DFT results

Within r2SCAN, the (110) surface of Sr2Pt2GaAl in Ibam (11.4 Å film) is found to have an electronic density of states near the Fermi level (within about 0.2 eV) of 0.599 states/eV per atom. Within HSE06, a (1 0 0) slab of Ti$_5$Pd in Cmmm (film thickness 6.6 Å) is found to have an electronic density of states near the Fermi level (within about 0.2 eV) of 1.004 states/eV per atom. TiSiGe in Fdd2 (+1% strain applied along the [100] axis) was studied in optB88-vdW, where its electronic density of states near the Fermi level (within about 0.2 eV) equals 0.370 states/eV per atom. PuNTe in P4/nmm (+2% (001) biaxial strain) was studied in LDA, where its electronic density of states near the Fermi level (within about 0.2 eV) equals 1.926 states/eV per atom, its spin polarisation in the vicinity of the Fermi level equals 75.05 % and its maximum atom-resolved spin moment equals 3.373 Bohr magnetons. Within MS0, BaPtZn$_2$Si in I4mm is found to have an electronic density of states near the Fermi level (within about 0.2 eV) of 0.386 states/eV per atom. Within HSE06, Co$_2$Pd$_2$Cu$_3$ in Imm2 is found to have an electronic density of states near the Fermi level (within about 0.2 eV) of 0.284 states/eV per atom, a spin polarisation in the vicinity of the Fermi level of -29.46 % and a maximum atom-resolved spin moment of 2.413 Bohr magnetons. Nb$_3$Ru in Fm$\bar{3}$m (under 15 GPa) was studied in AM05, where its electronic density of states near the Fermi level (within about 0.2 eV) equals 0.500 states/eV per atom and its average Fermi velocity equals 5.958 10⁵ m/s. C54 titanium digermanide (+1.5% strain applied along the [010] axis) was studied in PBEsol, where its electronic density of states near the Fermi level (within about 0.2 eV) equals 0.363 states/eV per atom, its E$_{strained}$ − E$_{unstrained}$ equals 2.268 meV per atom and its σ (uniaxial, tension positive) equals 3.528 GPa.